Simulation summary

We ran PBE0 on a hafnium substitutional on silicon next to a native oxygen interstitial (Hf_Si–O_i) in quartz (SiO2) (#154) and found that its transition level above valence band (0/-1) is 3.95 eV and its transition level above valence band (-1/-2) is 4.74 eV.